Computed values

FrAuBr3 [#139]; r2SCAN+rVV10 shifted to the HSE06 gap; refractive index at 589 nm (E ⊥ c) 1.30; refractive index along the c axis at 589 nm 2.29
MgAl2O4 spinel [Fd-3m], interstitial Al; HSE06 (remark: further charges may be stable); E(+/0) - E_VBM 7.09 eV; E_CBM - E(+/0) 0.09 eV
CaLa2Ni6Pt3 [R-3m]; r2SCAN; electric field gradient (EFG) Vzz at calcium nuclei 5.80 ×10²¹ V/m²; Ca-site field-gradient asymmetry parameter 0.00; abs(CQ) for Ca 5.72 MHz; highest Ca NQR frequency 1.23 MHz; electric field gradient (EFG) Vzz at lanthanum nuclei 3.16 ×10²¹ V/m²; La-site field-gradient asymmetry parameter 0.00
Gd3Sc5O12 [#230]; r2SCAN; average Bader charge of Gd 2.19 e; average Bader charge of Sc 2.03 e; average Bader charge of O -1.40 e
WNb3Si3Ge [#6]; HISS; near-Fermi-level density of states (DOS, window half-width ≈ 0.2 eV) 0.345 states/eV per atom
ordered LiCNSe0.5S0.5 [#6]; HSE06; calculated band-gap energy 5.21 eV
MgCo6Ge6 [Immm]; r2SCAN; worst-axis resistivity scaling figure of merit ρ0 × λ 61.7 ×10⁻¹⁶ Ω m²
Ni2AgAl4 [R3m], on the lattice of Ni2CuAl4; r2SCAN; mean NN distance 2.476 angstrom; ⟨d⟩ from the Ag site to its 12 NNs 2.712 angstrom
Mg3Ga2Cr12Se24 [I-4m2]; r2SCAN; calculated band-gap energy 0.61 eV
TlInCl4 [#141]; r2SCAN+rVV10; calculated Eg^dir 3.91 eV; calculated Eg (with SOC) 3.73 eV
chalcopyrite copper aluminum sulfide, Mg substituting for Cu; HSE06; E(+/−) - E_VBM 2.66 eV; E_CBM - E(+/−) 0.50 eV
Mg2Al2S3Te2 [P-3m1], sheet, 1 layer; rVV10; energy of cleavage 0.32 J/m²
Sr2CoZnO2Te2 [#156]; mBEEF; total magnetic moment per atom 0.37 μ_B/atom
TaFe2 [#194], single silicon impurity atom; r2SCAN (remark: it replaces Fe); enthalpy of solution at saturation 0.12 eV; solute relaxation volume -2.3 Å³ per solute atom
wurtz-stannite Ag2CdSiS4, H at an interstitial site; HSE06; E(+/−) - E_VBM 1.63 eV; E_CBM - E(+/−) 0.58 eV
Nb4Li3 [#191]; MACE-MPA-0 (machine-learned potential) (remark: without LO-TO splitting); maximum zone-center phonon frequency (no LO-TO splitting) 374 cm⁻¹
CoAu5In2Bi2 [#156], P = 1 GPa; r2SCAN (remark: doubtful); near-Fermi-level density of states (DOS, window half-width ≈ 0.2 eV) 0.419 states/eV per atom
Mg3Cu3Ga8 [#71]; r2SCAN; density 5.98 g/cc; E_hull (compound itself excluded from the hull) 31 meV/atom; cohesive energy 2.95 eV per atom; density of states at the Fermi level 0.20 per eV per atom
1L-ZrS2 contacted by VSe2; r2SCAN+rVV10; work per unit area to rigidly separate the interface 0.264 J/m²; monolayer–substrate separation 3.33 angstrom; contact work function 5.22 eV; shift of the vacuum level caused by the 2D overlayer 0.180 eV
Ba2PaIrO6 [#225]; HSE06; calculated band-gap energy 3.15 eV
TlOsO3 [P-31c]; r2SCAN; total magnetic moment per atom 0.00 μ_B/atom
WSiO4 [#109], in the RuWO4 lattice; PBEsol; lowest optical phonon frequency at Γ (imaginary shown as negative) -273.9 cm⁻¹
RbBaScSi3O9 [#14], Al substituting for Si, 4e site at (0.25, 0.75, 0.82), most favorable growth conditions for the defect; r2SCAN with HSE06 band edges (remark: further charges may be stable); defect formation energy E^f for a mid-gap Fermi level 0.55 eV
monolayer PdSe2 on CuZn(110); r2SCAN+rVV10 (remark: the sheet didn't stay whole); work per unit area to rigidly separate the interface 2.473 J/m²; monolayer–substrate separation 2.108 angstrom; contact work function 4.821 eV; shift of the vacuum level caused by the 2D overlayer 0.178 eV